[r2SCAN+U] Ra2La2Fe4O11 in Cmmm, orthorhombic: energy above the convex hull = 0.0 meV per atom, volumetric mass density = 7.41 g/cm³, DFT+SOC formation energy = -2.580 eV/atom
[r²SCAN] Ba2Zr7O16 in R-3, rhombohedral: energy above the convex hull = 34 meV per atom, cohesive energy = 7.22 eV/atom, volumetric mass density = 5.89 g/cm³
[r2SCAN+rVV10] C5H12Br3Cu2N in P-1, triclinic: energy above the convex hull = 60 meV per atom, cohesive energy = 3.93 eV/atom, volumetric mass density = 2.93 g/cm³
[r2SCAN+rVV10] BiCmTe3 in R3m: energy above the convex hull = 42 meV per atom, cohesive energy = 3.71 eV/atom, volumetric mass density = 7.88 g/cm³, total magnetic moment = 7 μB per formula unit, DFT+SOC formation energy = -0.825 eV/atom
[r2SCAN+rVV10] CaBi2Se4 in Cmcm, orthorhombic: energy above the convex hull = 63 meV per atom, cohesive energy = 3.51 eV/atom, volumetric mass density = 6.53 g/cm³, DFT+SOC formation energy = -0.835 eV/atom
[r2SCAN+U] Sr2W3O10 in C2/m: energy above the convex hull = 86 meV per atom, volumetric mass density = 7.60 g/cm³
[r2SCAN+U] Ba6Co6O16F in Cm, monoclinic: energy above the convex hull = 13 meV per atom, volumetric mass density = 5.99 g/cm³
[r2SCAN+rVV10] C18H13ClN2O2 in P-1, triclinic: energy above the convex hull = 179 meV per atom, cohesive energy = 5.34 eV/atom, volumetric mass density = 1.56 g/cm³
[r2SCAN+rVV10] Na2(NH3)3BC3N3 in Cmc21: energy above the convex hull = 179 meV per atom, cohesive energy = 4.19 eV/atom, volumetric mass density = 1.33 g/cm³
[r2SCAN+rVV10] C6H16Cl2N2O3 in P21, monoclinic: energy above the convex hull = 122 meV per atom, cohesive energy = 4.12 eV/atom, volumetric mass density = 1.39 g/cm³
[r2SCAN+rVV10] C16H14CaO8 in C2/c: energy above the convex hull = 184 meV per atom, cohesive energy = 5.22 eV/atom, volumetric mass density = 1.58 g/cm³
[r2SCAN+rVV10] LiSO3F in C2/m, monoclinic: energy above the convex hull = 0.0 meV per atom, cohesive energy = 4.31 eV/atom, volumetric mass density = 2.41 g/cm³